Crystal; Symmetry; Functional; Remark; Result
MoAcO3; Imma; DFT-HSE06; -; largest magnitude of the magnetisation integrated over one Mo-centred atomic sphere 1.60 μ_B
CrSmO4; I4122; DFT-HSE06; 4f moments left out; largest magnitude of the magnetisation integrated over one Cr-centred atomic sphere 0.78 μ_B
Am2CeO4; Pbam; DFT-HSE06; -; "largest magnitude of the magnetisation integrated over one Am-centred atomic sphere 5.72 μ_B; largest magnitude of the magnetisation integrated over one Ce-centred atomic sphere 0.94 μ_B"
Mn2Er2O7 pyrochlore; -; DFT-HSE06; 4f moments left out; largest magnitude of the magnetisation integrated over one Mn-centred atomic sphere 2.71 μ_B
MnGaTaO6; P42nm; DFT-HSE06; -; largest magnitude of the magnetisation integrated over one Mn-centred atomic sphere 2.64 μ_B
NbCs2Br5Cl; I4mm; DFT-HSE06; -; largest magnitude of the magnetisation integrated over one Nb-centred atomic sphere 0.63 μ_B
YbBrCl2; C2/m; DFT-HSE06; -; largest magnitude of the magnetisation integrated over one Yb-centred atomic sphere 0.98 μ_B
Ti3Te3S; P21/m; DFT-HSE06; -; largest magnitude of the magnetisation integrated over one Ti-centred atomic sphere 0.91 μ_B
ordered scheelite-type Mo2FeBi3O12; -; DFT-HSE06; -; "largest magnitude of the magnetisation integrated over one Fe-centred atomic sphere 3.89 μ_B; largest magnitude of the magnetisation integrated over one O-centred atomic sphere 0.13 μ_B"
K2BP2O8; I-42d; DFT-HSE06; -; largest magnitude of the magnetisation integrated over one O-centred atomic sphere 0.18 μ_B
KIrTeO6; Imma; DFT-HSE06; -; largest magnitude of the magnetisation integrated over one Ir-centred atomic sphere 0.81 μ_B
ZrCrBa2O6; I4/mmm; DFT-HSE06; -; largest magnitude of the magnetisation integrated over one Cr-centred atomic sphere 1.70 μ_B